Simulation summary

ZnCS₃ (R-3c) / MACE-MPA-0 (machine-learned potential) / unit cell volume (hexagonal axes) 530.4 Å³ / number of atoms in the cell 30 / volume per atom 17.68 Å³
RhNiAl₂ (P4/mmm) / r2SCAN meta-GGA / unit cell volume (Z = 1) 50.10 Å³
Rb₂AcLaSe₄ (P2/m) / r2SCAN+SOC / unit cell volume 283.7 Å³ / number of atoms in the cell 8
NaKTe (P-62m) / MACE-MPA-0 (machine-learned potential) / unit cell volume 324.7 Å³ / number of formula units Z 3 / volume per atom 36.08 Å³
CsRbMgCrH₆ (P3m1) / r2SCANh / unit cell volume (Z = 1) 167.1 Å³ / volume per atom 16.71 Å³
Sc2SiSe (Cmcm) / SOGGA11 / unit cell volume 316.2 Å³ / number of formula units Z 4
Mo₃WSb₆ (Cm) / SOGGA / unit cell volume 407.4 Å³ / number of atoms in the cell 20 / volume per atom 20.37 Å³
IrNiSn4 (P4/mmm) / DFT-LDA / unit cell volume (6 atoms) 120.6 Å³
ScTa2Fe (P4/mmm) / DFT-LDA / unit cell volume (Z = 1) 64.55 Å³
YInS3 (Pnma) / r2SCANh / unit cell volume (20 atoms) 440.4 Å³
NaTlS₅ (Cm) / DFT (PBEsol) / unit cell volume 330.6 Å³ / number of atoms in the cell 14
SrMnF₄ (I4/mcm) / CHGNet 0.3.0 (machine-learned potential) / unit cell volume (24 atoms) 367.2 Å³ / volume per atom 15.30 Å³
La₃Ag₄Si₄ (Immm) / r2SCAN meta-GGA / unit cell volume 473.0 Å³ / number of atoms in the cell 22
Nb₂W₂CN₃ (Pm) / r2SCAN+D3(BJ)-ATM / unit cell volume (8 atoms) 84.17 Å³ / volume per atom 10.52 Å³
IrMn₇ (Fm-3m) / DFT (PBEsol) (remark: doubtful) / unit cell volume (Z = 4) 354.8 Å³
Lu2MgHfO6 (P21/c) / r2SCANh / unit cell volume 234.6 Å³ / number of atoms in the cell 20 / volume per atom 11.73 Å³